hybrid DFT (HSE06) gives Y3InO [Pm-3m] a Voigt-Reuss-Hill Poisson ratio ν_VRH of 0.260, a v_L (polycrystal) of 4.976 km/s, an aggregate shear-wave velocity V_S of 2.835 km/s and a Debye temperature from elastic constants of 336.6 K.

DFT (r2SCAN) predicts that HfCu4Cd [F-43m] has a Voigt-Reuss-Hill Poisson ratio ν_VRH of 0.286, a v_L (polycrystal) of 4.796 km/s, an aggregate shear-wave velocity V_S of 2.626 km/s and a Debye temperature from elastic constants of 360.9 K.